DFT results

ilmenite CoMnO3; SevenNet-l3i5 (machine-learned potential); lowest q = 0 optical phonon frequency ν_opt (minus sign if imaginary): 119.8 cm^-1
Ge28Se53S19 glass (at.%); r²SCAN with HSE06's shift (remark: a learned potential made the glass); n(1550 nm): 2.325
KNaTl2I4 (P2/m, monoclinic), +1.5% uniaxial strain along [100]; DFT (LDA); mean atomic volume: 38 A^3/atom
YScMg4 (F-43m, cubic); DFT-r2SCAN; per-atom electron population of the occupied Y(4d) states: 2.5; EF-referenced center of mass of the occupied Y 4d partial DOS: -1.17 eV; per-atom electron population of the occupied Sc(3d) states: 1.9; EF-referenced center of mass of the occupied Sc 3d partial DOS: -0.81 eV
AgGaTe2 (I-42d, tetragonal); DFT-HSE06; computed direct band gap: 1.25 eV [expt.: band gap 1.32 eV (chalcopyrite, 298 K, direct)]
Sr2PdCuN (P4/mmm, tetragonal); DFT-r2SCAN; magnitude of the Cu quadrupole coupling constant: 48.4 MHz; highest Cu NQR frequency: 24.2 MHz; Vzz(N): 3.55 ×10²¹ V/m²; EFG asymmetry (N): 0.00; magnitude of the N quadrupole coupling constant: 1.75 MHz; highest N NQR frequency: 1.32 MHz
Ba2Cu3O4F2 (I4/mmm, tetragonal), at 300 K; DFT-r2SCAN; median velocity of phonons carrying heat along the worst-conducting direction: 1.4 km/s; median lifetime of heat-carrying phonons along the direction of lowest thermal conductivity: 3.4 ps
Mn4BeAlB4 (Pmmm, orthorhombic), double counting: fixed, bands: pbesol, kelvin: 600; PBEsol+DMFT at 600 K with a fixed double counting, paramagnetic; DMFT-calculated electronic gap of the paramagnet: 0.0 eV; correlation-induced mass enhancement calculated with DMFT: 1.84; Sommerfeld parameter γ per f.u. in dynamical mean-field theory (DMFT): 31.4 mJ/(mol K²); maximum persistent local magnetic moment along one axis in the paramagnetic state (DMFT): 0.67 μB; largest instantaneous local magnetic moment along one axis from DMFT: 2.04 μB